First-principles data

Cs3Rb3ZnCoO5 (Cm); r2SCAN+U; electron DOS mass m_de 0.26 m_0; effective conduction band density of states (300 K) 3.4e+18 cm⁻³; E(next same-spin CB) − E(lowest CB) 1.56 eV; E_CBM(opposite spin) − E_CBM 0.17 eV; valence-band hole effective mass 38 m_0; hole DOS mass m_dh 8.5 m_0